Simulation summary

## ordered Ga<sub>0.2</sub>Al<sub>0.8</sub>P (space group No. 82), (110) biaxial strain, ε = +1%
DFT (PBEsol) results
total energy per atom referenced to zero strain: 1.935 meV per atom
direction-averaged in-plane stress σ<sub>ip</sub> (positive for tension): 1.507 GPa

## amorphous Zr57Al27Y16 oxynitride with 10% N
r2SCAN+rVV10 results
remark: a learned potential made the glass
harmonic c<sub>V</sub> at 500 K: 0.592 J g⁻¹ K⁻¹
harmonic c<sub>V</sub> at 600 K: 0.613 J g⁻¹ K⁻¹

## glassy aluminum lanthanum niobium oxide (La/(Al+La+Nb) = 0.27, Nb/(Al+La+Nb) = 0.12)
r2SCAN+rVV10 results
remark: a learned potential made the glass
Cahill-Pohl lower limit to the thermal conductivity at 300 K: 1.0 W/m·K
high-temperature limit of the Cahill-Pohl minimum thermal conductivity: 1.2 W/m·K
speed of sound (longitudinal): 5.90 km s⁻¹
S-wave velocity: 3.03 km s⁻¹

## Ba<sub>4</sub>AgO (space group No. 63)
r2SCAN meta-GGA results
shear elastic modulus: 6.1 GPa
elastic modulus (E): 15.6 GPa
Poisson's ratio σ: 0.28
ρ: 4.14 g/cc
bulk modulus B: 10.0 GPa
elastic anisotropy index Aᵁ: 1.5

## KRuAsO<sub>6</sub> (space group No. 149)
r2SCAN meta-GGA results
E above hull: 68 meV per atom
E<sub>coh</sub> per atom: 4.27 eV atom⁻¹
ρ: 3.97 g/cc

## Ga<sub>12</sub>Al<sub>4</sub>AsN<sub>13</sub>P<sub>2</sub> (space group No. 6), closely spaced dopants
r2SCAN meta-GGA results
density of states within about 0.4 eV of the Fermi energy: 0.038 states/eV per atom
pairwise interaction energy ΔE<sub>int</sub> (positive = repulsive): -0.373 eV

## Ra<sub>8</sub>Sn<sub>3</sub>Bi (space group No. 221)
r2SCAN meta-GGA results
remark: the magnetic order is undecided
largest site-resolved magnetic moment: 0.02 μB
magnetization: 0.02 T
magnitude of the spin polarisation of the Fermi-level density of states: 68 %

## Ca<sub>2</sub>Au<sub>4</sub>GaGe<sub>3</sub> (space group No. 115), under uniaxial strain of +1% in the [001] direction, other dimensions fixed
r2SCAN-L results
density of states within about 0.2 eV of the Fermi energy: 0.416 states/eV per atom

## ordered Ba<sub>0.5</sub>Ca<sub>0.5</sub>Ga (space group No. 62)
r2SCAN meta-GGA results
barium electric field gradient (V<sub>zz</sub>): 6.41 ×10²¹ V/m²
(V<sub>xx</sub> − V<sub>yy</sub>)/V<sub>zz</sub> at the Ba site: 0.69
Ba quadrupolar coupling constant C<sub>Q</sub> (absolute value): 36.6 MHz
highest zero-field quadrupole resonance frequency of the Ba nuclei: 19.7 MHz
calcium electric field gradient (V<sub>zz</sub>): 3.25 ×10²¹ V/m²
(V<sub>xx</sub> − V<sub>yy</sub>)/V<sub>zz</sub> at the Ca site: 0.75

## tetragonal RbMo₂₆Bi₄ (space group P4/mmm, tetragonal)
r2SCAN meta-GGA results
volume: 18.8 Å^3/atom

## Rb3Ga2F9 (space group P63/mmc)
r2SCAN shifted to the HSE06 gap results
ordinary-ray index of refraction at a wavelength of 589 nm: 1.42
RI at 589 nm (along c): 1.43

## WIr5 (space group Cmmm)
r2SCAN meta-GGA results
shear elastic modulus: 223 GPa
elastic modulus (E): 557 GPa
Poisson's ratio σ: 0.25
ρ: 22 g/cc
bulk modulus B: 368 GPa
elastic anisotropy index Aᵁ: 0.22